* TlBF4 (space group #141): hybrid DFT (HSE06) total magnetic moment per formula unit 0.00 μB
* Cr2Ru2O11 (space group #167): r2SCAN+U+rVV10 total spin moment per formula unit 0.00 μB
* Y3Sn6N11 (space group P4bm): r2SCAN+rVV10 net magnetic moment per formula unit 0.00 μB
* Ti3Ru (space group #225): BEEF-vdW (remark: other calculations of this phase find no net moment) total magnetic moment 2.40 μB per formula unit
* Sc4Co2Ga5 (space group #10): DFT (r2SCAN) magnetic moment 1.12 μB per formula unit
* PuAuAs2 (space group #129): DFT (r2SCAN) total spin moment 0.00 μB per formula unit
* Eu2BiH (space group #129): r2SCAN+rVV10 net moment 14.0 μB per formula unit
* La2CoMnO6 (space group #12): DFT (r2SCAN) magnetic moment 6.0 μB per formula unit